DFT results

r2SCAN predicts that TiMn2Rh3 (P4/mmm) has a hull distance of 26 meV/atom, an E_coh of 5.23 eV/atom, a total DOS at the Fermi energy of 0.37 per eV per atom, a band-structure Sommerfeld coefficient γ_band of 5.16 mJ/(mol K²) and a density of 9.01 g/cm^3. r2SCAN predicts that orthorhombic Zr-Sn compound ZrSn3 (Cmcm, No. 63) has a hull distance of 91 meV/atom, an E_coh of 4.10 eV/atom, a total DOS at the Fermi energy of 0.32 per eV per atom, a band-structure Sommerfeld coefficient γ_band of 3.04 mJ/(mol K²), a density of 7.65 g/cm^3 and a SOC-corrected formation energy of -0.235 eV/atom.